Calculated properties

the thallium barium silver telluride TlBaAg2Te4 [I4mm] was studied in r²SCAN+rVV10, where its cell volume V (Z = 2) equals 485.9 Å³.

Within Stillinger-Weber (force field), the mercury zinc telluride HgZnTe2 [R3m] is found to have a cell volume V (hexagonal axes) of 370.6 Å³ and a number of formula units Z of 3.